Compound, Symmetry, Functional, Remark, Total magnetic moment [μB per formula unit]
LiLuO2, "P-421m, #113", r²SCAN, -, 0.00
Bi10MnTe7, "P3m1, #156", r2SCAN+rVV10, the magnetic order is undecided, 5.01
SrVF6, "R-3m, #166", HSE06, another spin order may be lower, 1.00
sodium fluoride, "Pm-3m, #221", r²SCAN, -, 0.00
Mn3Co2PtGe6, "Cmmm, #65", optB88-vdW, another spin order may be lower, 5.12
Co4PdNi, "P3m1, #156", r²SCAN, another spin order may be lower, 8.41
HPO3, "C2221, #20", r2SCAN+D4, -, 0.00
Ta2Os3IrZn2, "P-4m2, #115", r²SCAN, -, 0.00
AcFe2Si2, I4/mmm, r²SCAN, -, 0.00
Fe3O2Br5, "Cmcm, #63", r2SCAN+U+rVV10, -, 0.00
LaAgSe2, P21/c, r²SCAN, -, 0.00
Tl4MnSnF12, "R-3m, #166", r²SCAN, another spin order may be lower, 3.00